La$_2$Pt$_4$CuP$_3$ (space group P$\bar{4}$m2)
functional: r2SCAN meta-GGA
interband ε$_2$ at 3 eV: 13
interband ε$_2$ at 5 eV: 8.3

MnNi$_2$CuN (space group P4/mmm)
functional: r2SCAN meta-GGA
EFG V$_{zz}$ (N): -2.27 ×10²¹ V/m²
η$_Q$(N): 0.00
size of the N NMR quadrupolar coupling C$_Q$: 1.12 MHz
highest pure quadrupole resonance frequency of nitrogen: 0.841 MHz